Computed values

Nb$_2$MoSn in P4$_2$/mmc was studied in r2SCAN, where its mean interband ε2 from 800 to 2500 nm equals 53.
Within r2SCAN, Sc$_2$MnAl in P4/mmm is found to have a mean interband ε2 from 800 to 2500 nm of 28.
Within r2SCAN, LaY$_2$Pt$_9$ in R$\bar{3}$m is found to have a mean interband ε2 from 800 to 2500 nm of 48.
Within r2SCAN, Ca$_2$Ru$_5$Ga$_9$ in I4/mmm is found to have a mean interband ε2 from 800 to 2500 nm of 24.
Li$_2$Sr$_3$Tl in P$\bar{3}$m1 was studied in r2SCAN, where its mean interband ε2 from 800 to 2500 nm equals 25.
Mg2Al3B10 in P6/mmm was studied in r2SCAN, where its mean interband ε2 from 800 to 2500 nm equals 22.
Y$_2$Ni$_3$Ge in P6$_3$/mmc was studied in r2SCAN, where its mean interband ε2 from 800 to 2500 nm equals 37.
Ag$_5$BiSe$_5$ in C2/m was studied in r2SCAN, where its mean interband ε2 from 800 to 2500 nm equals 13.
Within r2SCAN, Sc5Pt4Ge6 in Immm is found to have a mean interband ε2 from 800 to 2500 nm of 22.
Within r2SCAN, Pd8In2Ge in Immm is found to have a mean interband ε2 from 800 to 2500 nm of 39.
Within r2SCAN, Zr2NbZn in P4/mmm is found to have a mean interband ε2 from 800 to 2500 nm of 39.
Within r2SCAN, Nb$_3$Mn$_2$Fe in P4/mmm is found to have a mean interband ε2 from 800 to 2500 nm of 36.
Within r2SCAN, HfRhGe in P-62m is found to have a mean interband ε2 from 800 to 2500 nm of 24.
Within r2SCAN, Sc$_8$RuIr$_2$ in C2/m is found to have a mean interband ε2 from 800 to 2500 nm of 24.
Within r2SCAN, TiTaW$_4$ in Cmmm is found to have a mean interband ε2 from 800 to 2500 nm of 36.
Within r2SCAN+rVV10, Ca$_2$InSbAs in P2$_1$/m is found to have a mean interband ε2 from 800 to 2500 nm of 16.
NaBaRh$_4$P$_4$ in Cmmm was studied in r2SCAN, where its mean interband ε2 from 800 to 2500 nm equals 20.
Within r2SCAN, AuGe2 in Pnnm is found to have a mean interband ε2 from 800 to 2500 nm of 23.
Ba2PdCuP2 in P-6m2 was studied in r2SCAN, where its mean interband ε2 from 800 to 2500 nm equals 8.3.
HgSnSe in Cmme was studied in r2SCAN+rVV10, where its mean interband ε2 from 800 to 2500 nm equals 15.
La$_6$BiSe$_3$S$_2$ in C2/m was studied in r2SCAN+rVV10, where its mean interband ε2 from 800 to 2500 nm equals 12.
ScPd6Ga2 in C2/m was studied in r2SCAN, where its mean interband ε2 from 800 to 2500 nm equals 33.
Within r2SCAN, TiAuSi in Pnma is found to have a mean interband ε2 from 800 to 2500 nm of 26.
Within r2SCAN+rVV10, Ag$_2$Au$_3$S$_3$ in C2 is found to have a mean interband ε2 from 800 to 2500 nm of 4.6.